Computed values

- monoclinic Sr2MgTeO6 (C2/m), point defect Li_Sr, under the most favorable growth conditions for the defect: r²SCAN with HSE06 band edges formation energy (E_F = E_g/2) 1.01 eV
- Ta2FePtSn2 (I-42d), Ta vacancy, in the growth that favours it most: r²SCAN with HSE06 band edges formation energy (E_F = E_g/2) 2.08 eV
- cadmium telluride, point defect Ru_Cd, under the most favorable growth conditions for the defect: r²SCAN+rVV10 with HSE06 band edges formation energy (E_F = E_g/2) 2.64 eV
- orthorhombic K3Na2SnP3 (Cmce), point defect Na_K, Wyckoff position 8f (0, 0.24, 0.18), at the chemical potential limit most favorable to the defect: r²SCAN+rVV10 with HSE06 band edges formation energy (E_F = E_g/2) 0.14 eV
- zircon scandium vanadate, point defect Cr_Sc, under the most favorable growth conditions for the defect: r²SCAN with HSE06 band edges formation energy (E_F = E_g/2) 1.19 eV
- orthorhombic YMgInS4 (Imma), point defect V_S, Wyckoff position 8h (0, 0.02, 0.25), at the chemical potential limit most favourable to the defect: r²SCAN with HSE06 band edges (remark: further charges may be stable) formation energy (E_F = E_g/2) 0.24 eV
- monoclinic scandium(III) selenide (C2/m), point defect Zr_Sc, Wyckoff position 4g (0, 0.33, 0), chemical potential limit giving the lowest defect formation energy: r²SCAN with HSE06 band edges formation energy (E_F = E_g/2) -0.38 eV
- monoclinic Ba3As2P4O16 (C2/c), point defect O_i, under the most favorable growth conditions for the defect: r²SCAN with HSE06 band edges (remark: further charges may be stable) formation energy (E_F = E_g/2) 0.99 eV